Q: What does r2SCAN give for Ba3Ca2Si2N6 (C2/c)?
A: The Fröhlich α (electrons) is 1.76, the Eb (electron polaron) is 86 meV, the conduction-band polaron mass is 0.80 m_0, the Frohlich coupling strength for holes is 3.31, the polaron binding energy for holes is 165 meV and the polaron mass for holes is 4.6 m_0.